Computed values

Calculations on Li4Cs2Br5Cl (I-42m, #121) (under +2.4% shear between [100] and [001]) with CAM-B3LYP yield a calculated minimum direct band gap of 8.853 eV.